Calculations on AlBiK2Te4 in I-42m, no. 121 with r²SCAN shifted to the HSE06 gap + spin-orbit coupling yield a static index of refraction (electronic only) of 3.00, a high-frequency dielectric constant of 8.99, a n(589 nm) of 3.09, an optical anisotropy Δn in the long-wavelength limit of 0.652, an optical birefringence at 589 nm of 1.437 and an absorption threshold for vertical transitions at α = 1 μm⁻¹ of 1.40 eV. With r²SCAN+rVV10 shifted to the HSE06 gap, we obtain for C6H11Cl2N3O10 in P-1, no. 2 a static index of refraction (electronic only) of 1.65, a high-frequency dielectric constant of 2.73, a n(589 nm) of 1.68, an optical anisotropy Δn in the long-wavelength limit of 0.195, an optical birefringence at 589 nm of 0.216 and a V-number of 37. Calculations on AgInSnSe4 in Imma with r²SCAN+rVV10 shifted to the HSE06 gap yield a static index of refraction (electronic only) of 3.10, a high-frequency dielectric constant of 9.60, a n(589 nm) of 3.07, an optical anisotropy Δn in the long-wavelength limit of 0.027, an optical birefringence at 589 nm of 0.244 and an absorption threshold for vertical transitions at α = 1 μm⁻¹ of 0.89 eV. With r²SCAN shifted to the HSE06 gap + spin-orbit coupling, we obtain for Pb3P2S8 in P213, no. 198 a static index of refraction (electronic only) of 2.65, a high-frequency dielectric constant of 7.00, a n(589 nm) of 2.90, an absorption threshold for vertical transitions at α = 1 μm⁻¹ of 2.62 eV, a calculated energy difference ΔE (absorption onset minus band gap) of 0.04 eV and an absorption threshold for vertical transitions at α = 10 μm⁻¹ of 2.92 eV. With r²SCAN+rVV10 shifted to the HSE06 gap, we obtain for TmDyK2S4 in P2/m, no. 10 a static index of refraction (electronic only) of 2.16, a high-frequency dielectric constant of 4.66, a n(589 nm) of 2.25, an optical anisotropy Δn in the long-wavelength limit of 0.100, an optical birefringence at 589 nm of 0.126 and a V-number of 16. With r²SCAN+rVV10 shifted to the HSE06 gap, we obtain for SrK4Br6 in R-3c, no. 167 a static index of refraction (electronic only) of 1.66, a high-frequency dielectric constant of 2.77, a n(589 nm) of 1.69, an optical anisotropy Δn in the long-wavelength limit of 0.003, an optical birefringence at 589 nm of 0.003 and a V-number of 36. With r²SCAN+rVV10 shifted to the HSE06 gap, we obtain for HoSbBr6 in C2, no. 5 a static index of refraction (electronic only) of 2.14, a high-frequency dielectric constant of 4.58, a n(589 nm) of 2.26, an optical anisotropy Δn in the long-wavelength limit of 0.064, an optical birefringence at 589 nm of 0.078 and a V-number of 13. With r²SCAN shifted to the HSE06 gap, we obtain for CuYSe2 in P-421m, no. 113 a static index of refraction (electronic only) of 2.73, a high-frequency dielectric constant of 7.43, a n(589 nm) of 3.07, an optical anisotropy Δn in the long-wavelength limit of 0.135, an optical birefringence at 589 nm of 0.128 and an absorption threshold for vertical transitions at α = 1 μm⁻¹ of 2.22 eV. Calculations on Ag6Zn3F14 in P3 with r²SCAN shifted to the HSE06 gap yield a static index of refraction (electronic only) of 2.85, a high-frequency dielectric constant of 8.13, an optical anisotropy Δn in the long-wavelength limit of 1.464, an optical birefringence at 589 nm of 1.219, an absorption threshold for vertical transitions at α = 1 μm⁻¹ of 0.79 eV and a calculated energy difference ΔE (absorption onset minus band gap) of 0.00 eV. With r²SCAN+rVV10 shifted to the HSE06 gap, we obtain for FrMnCmSe3 in Cmcm, no. 63 a static index of refraction (electronic only) of 2.29, a high-frequency dielectric constant of 5.25, a n(589 nm) of 2.43, an optical anisotropy Δn in the long-wavelength limit of 0.171, an optical birefringence at 589 nm of 0.241 and a V-number of 11. Calculations on PtLiRb3O4 in C2/c, no. 15 with r²SCAN shifted to the HSE06 gap yield a static index of refraction (electronic only) of 2.03, a high-frequency dielectric constant of 4.14, a n(589 nm) of 2.13, an optical anisotropy Δn in the long-wavelength limit of 0.303, an optical birefringence at 589 nm of 0.550 and an absorption threshold for vertical transitions at α = 1 μm⁻¹ of 1.53 eV. With r²SCAN shifted to the HSE06 gap, we obtain for KHSi2O5 in Pnma, no. 62 a static index of refraction (electronic only) of 1.51, a high-frequency dielectric constant of 2.28, a n(589 nm) of 1.52, an optical anisotropy Δn in the long-wavelength limit of 0.037, an optical birefringence at 589 nm of 0.038 and a V-number of 83. In the lab, KHSi2O5 (phase not stated) shows a refractive index of 1.48. With r²SCAN+rVV10 shifted to the HSE06 gap, we obtain for CsAtCl6 in R-3m, no. 166 a static index of refraction (electronic only) of 2.10, a high-frequency dielectric constant of 4.43, a n(589 nm) of 2.25, an optical anisotropy Δn in the long-wavelength limit of 0.070, an optical birefringence at 589 nm of 0.086 and a V-number of 9.2. With r²SCAN shifted to the HSE06 gap, we obtain for Gd5O4(SeO3)2Br3 in C2/m a static index of refraction (electronic only) of 1.97, a high-frequency dielectric constant of 3.90, a n(589 nm) of 2.01, an optical anisotropy Δn in the long-wavelength limit of 0.091, an optical birefringence at 589 nm of 0.097 and a V-number of 36. Calculations on Cs2MoO2S2 in C2/c with r²SCAN+rVV10 shifted to the HSE06 gap yield a static index of refraction (electronic only) of 2.03, a high-frequency dielectric constant of 4.13, a n(589 nm) of 2.14, an optical anisotropy Δn in the long-wavelength limit of 0.247, an optical birefringence at 589 nm of 0.370 and a V-number of 11. Calculations on Na5AuSb2 in R-3m with r²SCAN+rVV10 shifted to the HSE06 gap yield a static index of refraction (electronic only) of 2.94, a high-frequency dielectric constant of 8.67, a n(589 nm) of 3.68, an optical anisotropy Δn in the long-wavelength limit of 0.995, an optical birefringence at 589 nm of 1.761 and an absorption threshold for vertical transitions at α = 1 μm⁻¹ of 1.56 eV. Calculations on Mn2Br3Cl in C2/m with r²SCAN+U+rVV10 shifted to the HSE06 gap yield a static index of refraction (electronic only) of 1.91, a high-frequency dielectric constant of 3.67, a n(589 nm) of 1.96, an optical anisotropy Δn in the long-wavelength limit of 0.044, an optical birefringence at 589 nm of 0.049 and a V-number of 32. With r²SCAN+rVV10 shifted to the HSE06 gap, we obtain for InLaPo2 in Amm2, no. 38 a static index of refraction (electronic only) of 4.79, a high-frequency dielectric constant of 22.9, a n(589 nm) of 3.61, an optical anisotropy Δn in the long-wavelength limit of 1.541, an optical birefringence at 589 nm of 2.511 and an absorption threshold for vertical transitions at α = 1 μm⁻¹ of 0.43 eV. Calculations on Ba2Tl2O5 in Pnma, no. 62 with r²SCAN shifted to the HSE06 gap yield a static index of refraction (electronic only) of 2.30, a high-frequency dielectric constant of 5.28, a n(589 nm) of 2.35, an optical anisotropy Δn in the long-wavelength limit of 0.085, an optical birefringence at 589 nm of 0.125 and an absorption threshold for vertical transitions at α = 1 μm⁻¹ of 1.63 eV. Calculations on TiP3O9 in Cc with r²SCAN+U shifted to the HSE06 gap yield a static index of refraction (electronic only) of 1.63, a high-frequency dielectric constant of 2.64, a n(589 nm) of 1.64, an optical anisotropy Δn in the long-wavelength limit of 0.020, an optical birefringence at 589 nm of 0.021 and a V-number of 52. With r²SCAN shifted to the HSE06 gap, we obtain for Na2BaMg(PO4)2 in P-3 a static index of refraction (electronic only) of 1.64, a high-frequency dielectric constant of 2.67, a n(589 nm) of 1.65, an optical anisotropy Δn in the long-wavelength limit of 0.015, an optical birefringence at 589 nm of 0.015 and a V-number of 76. Calculations on TlVCl2F in P4/mmm with r²SCAN+U shifted to the HSE06 gap yield a static index of refraction (electronic only) of 1.97, a high-frequency dielectric constant of 3.88, a n(589 nm) of 2.02, an optical anisotropy Δn in the long-wavelength limit of 0.038, an optical birefringence at 589 nm of 0.039 and an absorption threshold for vertical transitions at α = 1 μm⁻¹ of 3.73 eV. With r²SCAN shifted to the HSE06 gap, we obtain for AgCuIn2S4 in I-42m a static index of refraction (electronic only) of 2.65, a high-frequency dielectric constant of 7.00, a n(589 nm) of 2.69, an optical anisotropy Δn in the long-wavelength limit of 0.068, an optical birefringence at 589 nm of 0.194 and an absorption threshold for vertical transitions at α = 1 μm⁻¹ of 1.10 eV. With r²SCAN+rVV10 shifted to the HSE06 gap, we obtain for MgAgBr4 in P-1, no. 2 a static index of refraction (electronic only) of 2.73, a high-frequency dielectric constant of 7.48, a n(589 nm) of 2.34, an optical anisotropy Δn in the long-wavelength limit of 1.426, an optical birefringence at 589 nm of 1.226 and an absorption threshold for vertical transitions at α = 1 μm⁻¹ of 1.19 eV. Calculations on TlPdRhF6 in P312 with r²SCAN shifted to the HSE06 gap yield a static index of refraction (electronic only) of 1.72, a high-frequency dielectric constant of 2.96, a n(589 nm) of 1.77, an optical anisotropy Δn in the long-wavelength limit of 0.048, an optical birefringence at 589 nm of 0.061 and a V-number of 15. Calculations on CaFe4P4O16 in P-1, no. 2 with r²SCAN+U shifted to the HSE06 gap yield a static index of refraction (electronic only) of 1.73, a high-frequency dielectric constant of 2.98, a n(589 nm) of 1.77, an optical anisotropy Δn in the long-wavelength limit of 0.059, an optical birefringence at 589 nm of 0.070 and an absorption threshold for vertical transitions at α = 1 μm⁻¹ of 2.76 eV. With r²SCAN shifted to the HSE06 gap, we obtain for IrMgKH6 in P312, no. 149 a static index of refraction (electronic only) of 1.81, a high-frequency dielectric constant of 3.28, a n(589 nm) of 1.85, an optical anisotropy Δn in the long-wavelength limit of 0.056, an optical birefringence at 589 nm of 0.064 and a V-number of 31. Calculations on PdBaIO6 in C2, no. 5 with r²SCAN shifted to the HSE06 gap yield a static index of refraction (electronic only) of 2.05, a high-frequency dielectric constant of 4.20, a n(589 nm) of 2.19, an optical anisotropy Δn in the long-wavelength limit of 0.240, an optical birefringence at 589 nm of 0.384 and an absorption threshold for vertical transitions at α = 1 μm⁻¹ of 2.46 eV. Calculations on Rb4HCl3 in Cmmm, no. 65 with r²SCAN+rVV10 shifted to the HSE06 gap yield a static index of refraction (electronic only) of 1.56, a high-frequency dielectric constant of 2.43, a n(589 nm) of 1.58, an optical anisotropy Δn in the long-wavelength limit of 0.000, an optical birefringence at 589 nm of 0.000 and a V-number of 34. With r²SCAN+rVV10 shifted to the HSE06 gap, we obtain for SnCs2I5Br in I4mm, no. 107 a static index of refraction (electronic only) of 2.14, a high-frequency dielectric constant of 4.60, a n(589 nm) of 2.21, an optical anisotropy Δn in the long-wavelength limit of 0.048, an optical birefringence at 589 nm of 0.092 and an absorption threshold for vertical transitions at α = 1 μm⁻¹ of 1.38 eV. With r²SCAN shifted to the HSE06 gap, we obtain for Tl2GaF5 in Cmcm a static index of refraction (electronic only) of 1.68, a high-frequency dielectric constant of 2.83, a n(589 nm) of 1.71, an optical anisotropy Δn in the long-wavelength limit of 0.024, an optical birefringence at 589 nm of 0.027 and a V-number of 33. Calculations on NaCa2RhO4 in Cmmm with r²SCAN shifted to the HSE06 gap yield a static index of refraction (electronic only) of 2.06, a high-frequency dielectric constant of 4.26, a n(589 nm) of 2.14, an optical anisotropy Δn in the long-wavelength limit of 0.151, an optical birefringence at 589 nm of 0.184 and an absorption threshold for vertical transitions at α = 1 μm⁻¹ of 3.25 eV.